Q: What does DFT (r2SCAN) give for Li<sub>2</sub>CaI<sub>4</sub> [C2/m, monoclinic]?
A: The bulk modulus is 13 GPa.

Task: estimate the MACE-MPA-0 (machine-learned potential) result for Fe3As [Pm-3m].
Answer: bulk modulus 125 GPa